Task: estimate the r²SCAN result for InLaSr2Te4 (space group P2/m, no. 10).
Answer: volume of the unit cell (8 atoms) 298.0 Å³

Q: What does r²SCAN give for HP3-SiS2?
A: The volume of the unit cell (Z = 4) is 268.3 Å³ and the volume per atom is 22.36 Å³.

Task: estimate the GGA-PBEsol result for Sn2SiGe5C2 (space group Cm, no. 8).
Answer: unit cell volume 389.0 Å³ and number of formula units Z 2

Q: What does r²SCAN give for MnNaH3 (space group Pm-3m, no. 221)?
A: The volume of the conventional unit cell (5 atoms) is 48.70 Å³.

Task: estimate the GGA-PBE result for 1T-PdTe2.
Answer: cell volume 76.04 Å³ and number of atoms in the cell 3

Q: What does MACE-MPA-0 (machine-learned potential) give for TlLi2I3 (space group P-4m2, no. 115)?
A: The unit cell volume is 214.4 Å³ and the number of formula units Z is 1.

Q: What does MACE-MPA-0+D3(BJ) (machine-learned potential) give for Cu3AgO2 (space group P2, no. 3)?
A: The cell volume V is 165.7 Å³ and the number of formula units Z is 2.

Q: What does GFN1-xTB (tight binding) give for SnGe5SiC (space group Pm, no. 6)?
A: The volume of the conventional unit cell (8 atoms) is 171.1 Å³.

Q: What does GGA-PBEsol give for Si5Ge3 (space group P-43m, no. 215)?
A: The volume of the conventional unit cell is 168.8 Å³ and the number of formula units Z is 1.

Task: estimate the vdW-DF3-opt1 result for W2Mo4RuIr (space group Pmmm).
Answer: cell volume V 122.1 Å³ and number of formula units Z 1

Q: What does GGA-PBEsol give for LaCd4Ba (space group F-43m, no. 216)?
A: The cell volume V (24 atoms) is 634.2 Å³.

Q: What does r²SCAN give for IrPt2B3 (space group P-3m1)?
A: The conventional cell volume (12 atoms) is 135.6 Å³.

Q: What does MS1 give for In6P2AsSb3 (space group P3m1, no. 156)?
A: The unit cell volume is 370.9 Å³ and the number of formula units Z is 1.

Task: estimate the DFT-LDA result for B2 RuSi.
Answer: unit cell volume (Z = 1) 24.22 Å³

Task: estimate the DFT-LDA result for PtK2Se2 (space group Immm, no. 71).
Answer: unit cell volume 252.2 Å³ and number of formula units Z 2

Task: estimate the PET-OMAD-S (machine-learned potential) result for Ir3CuAl8 (space group P422, no. 89).
Answer: cell volume V 188.8 Å³ and number of formula units Z 1

Q: What does BEEF-vdW give for Al3AgCoPdHf3 (space group P-6, no. 174)?
A: The unit cell volume is 155.6 Å³ and the number of formula units Z is 1.

Q: What does WC give for Cu2Co (space group P-3m1, no. 164)?
A: The conventional cell volume is 33.33 Å³ and the number of atoms in the cell is 3.

Task: estimate the r²SCAN result for Bi2WO6 (space group Aea2).
Answer: conventional cell volume (36 atoms) 502.6 Å³

Q: What does GGA-PBEsol give for TiTaO4 (space group C2/m) (remark: doubtful)?
A: The unit cell volume is 305.2 Å³ and the number of formula units Z is 4.

Q: What does SCAN+rVV10 give for Ga3AlAg6Sr2 (space group P-6m2, no. 187)?
A: The conventional cell volume (12 atoms) is 241.9 Å³.

Q: What does r²SCAN give for SiONH (space group Pna21, no. 33)?
A: The unit cell volume is 174.2 Å³, the number of formula units Z is 4 and the volume per atom is 10.89 Å³.

Task: estimate the SevenNet-0 (machine-learned potential) result for RhBaAs2 (space group R-3m, no. 166) (remark: doubtful: it relaxed to a cell whose proportions differ from the given one's by over 8%).
Answer: conventional cell volume (hexagonal axes) 279.0 Å³, number of atoms in the cell 12 and volume per atom 23.25 Å³

Q: What does GGA-PBEsol give for Pd5WTe (space group P4/mmm, no. 123)?
A: The cell volume V is 118.1 Å³, the number of formula units Z is 1 and the volume per atom is 16.88 Å³.